DFT results

Compound	Space group	Method	Result
Hf2MoN3	P-3m1, no. 164	PET-MAD-S 1.6 (machine-learned potential)	unit cell volume (6 atoms) 66.83 Å³; volume per atom 11.14 Å³
Rb2P3	Fmmm, no. 69	DFT-PBE	unit cell volume (40 atoms) 1325 Å³; volume per atom 33.13 Å³
NaInSe2	R-3m, no. 166	SCAN	unit cell volume (hexagonal axes, Z = 3) 286.1 Å³
CaPbTe2	Cmmm, no. 65	DFT (r2SCAN)	unit cell volume 270.7 Å³; number of formula units Z 2